Crystal & Symmetry & Case & Method & Remark & Formation energy with the Fermi level at midgap [eV] \\
\hline
Ca2SrP2 & P-3m1 & Li substituting for Ca (Li_Ca), defect formation energy minimized over growth conditions & r2SCAN+rVV10 with HSE06 band edges & - & 0.76 \\
chalcopyrite copper aluminum disulfide & - & Mg substituting for Cu (Mg_Cu), defect formation energy minimized over growth conditions & r2SCAN with HSE06 band edges & - & 0.81 \\
Al7BN8 & Cm & Eu substituting for Al (Eu_Al), Wyckoff site 4b, x = 0.34, y = 0.24, z = 0.17, growth conditions minimizing the defect formation energy & r2SCAN with HSE06 band edges & - & 2.63 \\
La4Si2O7Se3 & I41/amd & vacancy on the La sublattice (V_La), Wyckoff position 16h (0, 0.01, 0.33), at the chemical potential limit most favourable to the defect & r2SCAN with HSE06 band edges & further charges may be stable & 0.22 \\
Be2MgS3 & Cc & Be interstitial (Be_i), defect formation energy minimized over growth conditions & r2SCAN with HSE06 band edges & - & 1.54 \\
Hf2N2S & Immm & S interstitial (S_i), defect formation energy minimized over growth conditions & r2SCAN with HSE06 band edges & further charges may be stable & 1.65 \\
ordered Ge0.3125Si0.6875 & P1 & N substituting for Ge (N_Ge), Wyck. 1a, frac. coords. 0.0 0.87 0.37, most defect-favoring growth limit & r2SCAN with HSE06 band edges & - & 3.50 \\
Zn2Sr2O2SeS & P3m1 & vacancy on the S sublattice (V_S), defect formation energy minimized over growth conditions & r2SCAN with HSE06 band edges & - & 1.82 \\
tellurium dioxide & Fdd2 & Cl substituting for O (Cl_O), defect formation energy minimized over growth conditions & r2SCAN with HSE06 band edges & - & 1.50 \\
Zn2SeS & P3m1 & F on Se's site, in the growth that favours it most & r2SCAN with HSE06 band edges & - & 0.86 \\
Cu2MgSiS4 & Pmn21 & Mg on Si's site, in the growth that favours it most & r2SCAN with HSE06 band edges & - & 1.18 \\
Ag3NSeO3 & R3c & O vacancy, in equilibrium with the phases into which the crystal would decompose & r2SCAN with HSE06 band edges & further charges may be stable & -0.05 \\
SrCaO2 & I41/amd & Li on Sr's site, in the growth that favours it most & r2SCAN with HSE06 band edges & further charges may be stable & 0.09 \\
HfS2 & R-3m & F on S's site, site 6c at 0 0 0.21, in the growth that favours it most & r2SCAN+rVV10 with HSE06 band edges & - & 0.20 \\
Ga2BaGe2O8 & P21/c & Ga-on-Ge antisite (Ga_Ge), Wyckoff site 4e at 0.06, 0.08, 0.74, growth conditions giving the lowest defect formation energy & r2SCAN with HSE06 band edges & further charges may be stable & 1.18 \\
Zr6SrO2F22 & P63mc & vacancy on the O sublattice (V_O), 2b site (1/3, 2/3, 0.35), under the growth conditions most favorable for the defect & r2SCAN with HSE06 band edges & further charges may be stable; The perfect crystal gains by a distortion that a defect or a carrier set off in another calculation, so it is probably unstable at 0 K, and these numbers are for the undistorted form & -3.66 \\
BaAg2MgV2O8 & P-3 & V vacancy, in equilibrium with the phases into which the crystal would decompose & r2SCAN with HSE06 band edges & - & 5.18 \\
BeGeAs2 & I-42d & H interstitial (H_i), defect formation energy minimized over growth conditions & r2SCAN with HSE06 band edges & - & 2.12 \\
wurtzite aluminum antimonide & - & N substituting for Sb (N_Sb), defect formation energy minimized over growth conditions & r2SCAN+rVV10 with HSE06 band edges & - & 3.02 \\
calcite-type scandium borate & R-3c & O interstitial (O_i), defect formation energy minimized over growth conditions & r2SCAN with HSE06 band edges & - & 2.41 \\
WCu2O4 & P-1 & N substituting for O (N_O), 2i site at (0.13, 0.66, 0.6), under the growth conditions most favorable for the defect & r2SCAN with HSE06 band edges & further charges may be stable & 2.35 \\
zirconium disulfide & P63mc & Zr interstitial (Zr_i), defect formation energy minimized over growth conditions & r2SCAN+rVV10 with HSE06 band edges & further charges may be stable & -2.67 \\
Cs3B6H12Se4Br & P63mc & vacancy on the Br sublattice (V_Br), reservoirs: phases into which the host would decompose & r2SCAN with HSE06 band edges & - & 1.72 \\
ordered Mg0.5Hg0.25Cd0.25Se & I-42m & Al substituting for Mg (Al_Mg), defect formation energy minimized over growth conditions & r2SCAN+rVV10 with HSE06 band edges & - & -0.21 \\